{"formula": "SrPa2O6", "sg": "Immm, #71", "xc": "r2SCAN, harmonic, at constant volume", "harmonic phonon specific heat Cph at 298 K using the r2SCAN functional [J/(mol K)]": 180.9}
{"formula": "δ-Al3Ni2", "sg": "P-3m1, #164", "xc": "PET-OMAD-S (machine-learned potential)", "lowest zone-center optical phonon frequency (negative if imaginary) [cm-1]": 199.7, "direction-averaged CLTE at 300 K [ppm/K]": 11.05, "CTE perpendicular to c at 300 K [ppm/K]": 11.90, "linear thermal expansion coefficient parallel to the c axis at 300 K [ppm/K]": 9.368, "Grüneisen γ(300 K)": 1.616, "constant-pressure heat capacity at 300 K [J/(mol K)]": 111.55}
{"formula": "matlockite (PbFCl)", "xc": "GGA-PBEsol", "lowest zone-center optical phonon frequency (negative if imaginary) [cm-1]": 45.25, "direction-averaged CLTE at 300 K [ppm/K]": 28.67, "CTE perpendicular to c at 300 K [ppm/K]": 30.45, "linear thermal expansion coefficient parallel to the c axis at 300 K [ppm/K]": 25.11, "Grüneisen γ(300 K)": 2.456, "constant-pressure heat capacity at 300 K [J/(mol K)]": 75.99}
{"formula": "Ho2CrO6", "sg": "I41/acd, #142", "xc": "r2SCAN, quasi-harmonic to first order, at constant pressure, with the electrons' part, if any", "constant-pressure heat capacity Cp at 300 K computed with the r2SCAN functional [J/(mol K)]": 172.8}
{"formula": "HfTiN2", "sg": "P4/mmm", "xc": "PET-OMAD-S (machine-learned potential)", "direction-averaged CLTE at 300 K [ppm/K]": 5.500, "Grüneisen γ(300 K)": 1.491, "constant-pressure heat capacity at 300 K [J/(mol K)]": 77.16, "entropy at 298.15 K [J/(mol K)]": 76.92}
{"formula": "B2 ScRu", "xc": "GGA-PBEsol", "direction-averaged CLTE at 300 K [ppm/K]": 8.968, "Grüneisen γ(300 K)": 1.689, "constant-pressure heat capacity at 300 K [J/(mol K)]": 48.56, "entropy at 298.15 K [J/(mol K)]": 63.60}
{"formula": "Co3(PO4)2(OH)2", "sg": "P-1", "xc": "PET-OMat, harmonic, at constant volume, on a structure that the potential relaxed and DFT didn't", "harmonic heat capacity at 298 K by a learned potential [J/(mol K)]": 260}
{"formula": "B2 CaTl", "xc": "DFT-LDA", "direction-averaged CLTE at 300 K [ppm/K]": 18.94, "Grüneisen γ(300 K)": 1.579, "constant-pressure heat capacity at 300 K [J/(mol K)]": 50.62, "entropy at 298.15 K [J/(mol K)]": 94.20}